Simulation summary

r²SCAN gives BaO$_6$Pb$_2$Sr (Pmc2$_1$, orthorhombic) a 2p orbital population per O atom (occupied states) of 5.1 and a barycentre of the filled part of the O 2p band referenced to the valence band edge E$_v$ of -1.34 eV.

HSE gives a Cr atom occupying a Zn lattice site in CdSe$_2$Zn (P3m1, trigonal) a transition level ε(1+/0) measured from the VBM of 0.21 eV and a transition level ε(1+/0) measured down from the CBM of 1.55 eV.

r²SCAN gives BeO$_6$Sc$_2$Ti (Pnma, orthorhombic) a ρ$_{calc}$ of 3.84 g/cm^3 and a cohesive energy per atom of 6.85 eV/atom.

r2SCAN+rVV10 gives In2GeTe (I-42d) an abs(C$_Q$) for Ge of 1.88 MHz, a highest Ge NQR frequency of 0.314 MHz, a V$_{zz}$ at the Te nucleus of -2.03 ×10²¹ V/m² and a Te quadrupolar asymmetry parameter η$_Q$ of 0.00.